DFT results

formula  symmetry  case  method  remark  result
Y2Sc2CSb2  I4/mmm  -  r2SCAN meta-GGA  -  spectral position of the reflectivity minimum 600 nm; dip reflectance 32 %
TeSe2  R-3m  holes  HSE06+SOC  -  maximum power factor per unit relaxation time (PF/τ) at 300 K 17 ×10¹⁰ W/(m K² s); maximum power factor per unit relaxation time (PF/τ) at 600 K 34 ×10¹⁰ W/(m K² s); maximum power factor per unit relaxation time (PF/τ) at 900 K 55 ×10¹⁰ W/(m K² s)
CrFrP2S7  C2  -  r2SCAN+rVV10  -  average spin moment ms per Cr site including the moments it induces 3 Bohr magnetons
(0 1 0)-oriented Be2Se3Zn surface  Fdd2  -  band alignment in G0W0 (on r2SCAN's bands)  -  surface quasiparticle ionisation energy (IE) from G_0W_0 7.11 eV; G0W0 electron affinity of the most stable surface 2.96 eV
ZrSiNbN3  P3m1  -  revTPSS  doubtful: it includes the strain energy of another functional's geometry  formation energy per atom -0.94 eV per atom
F2O6P2Zr  P-3m1  valence-band holes  r2SCAN+SOC  -  Seebeck coefficient at 300 K and a carrier concentration of 1e+18 cm⁻³ 652 uV/K; Seebeck coefficient at 300 K and a carrier concentration of 1e+19 cm⁻³ 454 uV/K; Seebeck coefficient at 300 K and a carrier concentration of 1e+20 cm⁻³ 257 uV/K; Seebeck coefficient at 300 K and a carrier concentration of 1e+21 cm⁻³ 78 uV/K
AuHgSc  P4/mmm  -  DFT (PBEsol)  -  wavenumber of the lowest-lying optical phonon at the Brillouin zone centre (negative if imaginary) 49.75 1/cm
Ba2ScMoO6  I4/mmm  -  r2SCAN+U  -  effective hole mass parallel to the ab plane 2.6 m0; hole effective mass along c 11 m0
CoO  R-3m  T = 300 K  r2SCAN+U  -  cutoff frequency for 50% of the phonon heat transport in 100 nm grains 157 1/cm; cutoff frequency for 90% of the phonon heat transport in 100 nm grains 318 1/cm
hexagonal In2S4Zn  P-3m1  -  r2SCAN+rVV10  -  formation energy per atom -0.76 eV per atom
AmTiSbO6  P312  -  r2SCAN meta-GGA  -  energy above the hull (EAH) 21 meV per atom; E_coh 5.61 eV per atom; calculated density 7.14 g/cm3; formation energy per atom including spin-orbit coupling -2.664 eV per atom
Ge2Ni3Rh  Pmc2_1  -  r2SCAN meta-GGA  -  interband imaginary permittivity ε″ at 0.5 eV 50; interband imaginary permittivity ε″ at 0.75 eV 43; interband imaginary permittivity ε″ at 1 eV 39; interband imaginary permittivity ε″ at 1.25 eV 37; interband imaginary permittivity ε″ at 1.5 eV 29; interband imaginary permittivity ε″ at 2 eV 22
AgIr2Zn9  P4/mmm  -  r2SCAN meta-GGA  -  iridium 5d density of states at the Fermi energy per eV per iridium atom 0.47; silver 4d density of states at the Fermi energy per eV per silver atom 0.028; zinc 3d density of states at the Fermi energy per eV per zinc atom 0.008
Mn2OsSi  F-43m  -  r2SCAN meta-GGA  not the ground state; doubtful: the run may have ended in a false, metastable or unconverged electronic or spin state  wavenumber of the lowest-lying optical phonon at the Brillouin zone centre (negative if imaginary) 161.9 1/cm
cubic NbN(100)/CsBr(110) interface, fit 2  -  -  r2SCAN+rVV10  this method failed a lab check: work of separation  work per unit area to separate the interface into two free surfaces 0.464 J/m2
Ga3Rh  P4_2/mnm  -  r2SCAN meta-GGA  -  interband imaginary permittivity ε″ at 0.5 eV 34; interband imaginary permittivity ε″ at 0.75 eV 44; interband imaginary permittivity ε″ at 1 eV 26; interband imaginary permittivity ε″ at 1.25 eV 17; interband imaginary permittivity ε″ at 1.5 eV 12; interband imaginary permittivity ε″ at 2 eV 23
CaF5Ga  C2/c  T = 300 K  r2SCAN meta-GGA  -  single-grain lattice thermal conductivity κl (a axis, 100 nm grain) 2.7 W m⁻¹ K⁻¹; κL ∥ b (within one 100 nm grain) 1.9 W m⁻¹ K⁻¹; intragrain lattice thermal conductivity along c for a grain size of 100 nm 2.6 W m⁻¹ K⁻¹
SrPt4Ga2Al  R-3m  -  r2SCAN meta-GGA  -  strontium 4d density of states at the Fermi energy per eV per strontium atom 0.57; platinum 5d density of states at the Fermi energy per eV per platinum atom 0.22; gallium 4s density of states at the Fermi energy per eV per gallium atom 0.054; gallium 4p density of states at the Fermi energy per eV per gallium atom 0.35; aluminum 3p density of states at the Fermi energy per eV per aluminum atom 0.24
Ho2Ni3Si5  Ibam  -  r2SCAN meta-GGA  -  electronic density of states at the Fermi level N(EF) 0.24 per eV per atom
Ir2Cu2Ag  C2/m  -  DFT (PBEsol)  doubtful: it relaxed to a cell whose proportions differ from the given one's by over 8%  volume per atom 13.6 Å³/atom
melt-quenched amorphous Si0.81Sr0.19OxNy (N/(N+O) = 0.56)  -  -  r2SCAN+rVV10  a learned potential made the glass  average Born effective charge of N -2.26 e; average Born effective charge of O -1.94 e; average Born effective charge of Si 3.12 e; average Born effective charge of Sr 2.49 e
ordered In0.5Ga0.5N  I-42d  T = 300 K  r2SCAN meta-GGA  -  cutoff frequency for 50% of the phonon heat transport in 100 nm grains 116 1/cm; cutoff frequency for 90% of the phonon heat transport in 100 nm grains 216 1/cm
CaPO3  P21/c  at 300 K  r2SCAN meta-GGA  -  median heat-carrier speed in the most thermally conductive direction 2.4 km/s; median lifetime of heat-carrying phonons along the direction of highest thermal conductivity 6.8 ps
Ca2P2O7·2H2O  P-1  -  r2SCAN meta-GGA  -  me* at 13° from [011] 0.51 m0; me* at 20° from [01−1] 0.55 m0; me* (19° from a*) 0.59 m0